First-principles data

- barium ytterbium cadmium antimonide (BaYbCdSb2) (Cmc21, #36): r2SCAN+rVV10 number of 5p electrons per barium atom in filled states 6.0, barycentre of the filled part of the Ba 5p band referenced to the Fermi energy -14.39 eV, number of 5d electrons per ytterbium atom in filled states 1.9, number of 4f electrons per ytterbium atom in filled states 13.9, barycentre of the filled part of the Yb 4f band referenced to the Fermi energy -0.17 eV, number of 4d electrons per cadmium atom in filled states 10
- Mg3Pt2Ga3 (Cmcm): r²SCAN bare Drude plasma energy 5.30 eV, smallest principal value of unscreened ħω_p 4.06 eV, lowest bulk plasmon energy 14.63 eV, plasmonic figure of merit −ε′/ε″ at 633 nm 1.0, α_s (opaque sample) 27 %, fraction of daylight transmitted by a 10-nm-thick film 30 %
- scandium carbide (Sc3C2) (R-3m, #166): SevenNet-0 (machine-learned potential) lowest optical-branch frequency at the BZ center (negative for an imaginary mode) 127.0 1/cm
- TaTi2Si2C5 (P3m1, #156): MACE-MPA-0 (machine-learned potential) bulk modulus K 160 GPa
- NaZn(SO4)F (C2/c, #15): r²SCAN energy above the hull (EAH) 0.0 meV/atom, cohesive energy 4.17 eV per atom, density 3.65 g cm⁻³
- Ag2SeO4 (I-42m, #121): r²SCAN vibrational free energy F_vib at T = 50 K 55 meV/atom, vibrational free energy F_vib at T = 100 K 50 meV/atom, vibrational free energy F_vib at T = 200 K 31 meV/atom, vibrational free energy F_vib at T = 298 K 3 meV/atom, vibrational free energy F_vib at T = 600 K -120 meV/atom, vibrational free energy F_vib at T = 1000 K -339 meV/atom
- Dy2RhGa3 (Cm): r²SCAN volume per atom 19.5 Å³ per atom
- P41212 SiO2(001) on R-3 BaSnF6(10-10): r2SCAN+rVV10 with HSE06 band edges barrier height for holes going from the film to the substrate 1.39 eV, barrier height for electrons going from the substrate to the film 1.19 eV
- scandium chromium aluminum silicide (Sc3CrAl3Si2) (P-62m, #189): r²SCAN electric field gradient V_zz at Sc -0.83 ×10²¹ V/m², Sc quadrupolar asymmetry parameter η_Q 0.17, magnitude of the Sc quadrupole coupling constant 4.43 MHz, highest Sc NQR frequency 0.947 MHz, electric field gradient V_zz at Cr -2.66 ×10²¹ V/m², Cr quadrupolar asymmetry parameter η_Q 0.12
- barium titanium selenide (Ba3TiSe5) (I4/mcm, #140): r²SCAN (remark: without LO-TO splitting) highest Γ-point phonon frequency 371 1/cm
- zirconium nickel germanide (Zr2Ni2Ge) (P4/mbm, #127): r²SCAN number of 4d electrons per zirconium atom in filled states 3.1, barycentre of the filled part of the Zr 4d band referenced to the Fermi energy -2.63 eV, number of 3d electrons per nickel atom in filled states 8.8, barycentre of the filled part of the Ni 3d band referenced to the Fermi energy -2.40 eV, number of 4s electrons per germanium atom in filled states 1.4, barycentre of the filled part of the Ge 4s band referenced to the Fermi energy -9.25 eV
- intermetallic Ti2Co2Pt (P4/mbm, #127): r²SCAN interband imaginary permittivity ε″ at 3 eV 26, interband imaginary permittivity ε″ at 5 eV 9.2
- neodymium copper germanide (Nd3Cu4Ge4) (Immm, #71): r²SCAN bulk modulus K 98 GPa
- gallium sulfide (Ga2S3) (Imm2, #44), at 600 K: r²SCAN κ_L along a in a single 100 nm grain 6.7 W/m-K, lattice thermal conductivity κ_L of an individual 100 nm crystallite along the b axis 3.0 W/m-K, lattice thermal conductivity κ_L of an individual 100 nm crystallite along the c axis 2.5 W/m-K
- calcium lead selenide (CaPbSe2) (R-3m, #166): GGA-PBEsol (remark: doubtful) direction-averaged optical dielectric constant 8.972, long-wavelength index of refraction (isotropic average) 2.995
- β-TeO3 (01-12) grown on orthorhombic PtF4 (010): r2SCAN+rVV10 work of separation W_sep 1.09 J m-2, minimum interfacial distance 1.96 Å, interface dipole potential -1.94 eV
- AuSCl3 (C2/c, #15): r2SCAN+rVV10 shortest S–S bond length 1.94 Å, S–Cl nearest-neighbor distance 2.09 Å, Au–Cl nearest-neighbor distance 2.29 Å
- corundum Al2O3, Be hopping between interstitial positions, q=+2: r²SCAN (remark: this method missed its lab check) migration energy for three-dimensional diffusion 1.72 eV
- Ag3RuCl2F6 (C2/m): r2SCAN shifted to the HSE06 gap computed onset–gap separation (E_onset − E_gap) 0.15 eV, photon energy hν at the 10 per micron onset of direct absorption 1.18 eV, direct absorption coefficient at 589 nm 0.070 per μm, ideal solar cell efficiency for a 0.5 μm thick absorber with direct absorption only 23.8 %
- antiperovskite Tm3InN: r²SCAN elastic constant C11 209 GPa, elastic constant C12 47.5 GPa, elastic constant C44 75.3 GPa
- calcium lanthanum sulfide (CaLa3S4) (Cmmm, #65): r²SCAN volume per atom 25.0 Å³ per atom
- CeMoBO6 (P21/c, #14): HSE computed minimum direct band gap 3.05 eV
- Na2Li(NH2)3 (P42/m, #84), N interstitial (N_i): r2SCAN with HSE06 band edges ZPL (e⁻ capture at q = +1) 2.62 eV, reorganization energy for electron capture by the q = +1 defect 1.69 eV
- MgZn2S2Se (I4mm, #107): PET-OMAD-S (machine-learned potential) bulk modulus K 63 GPa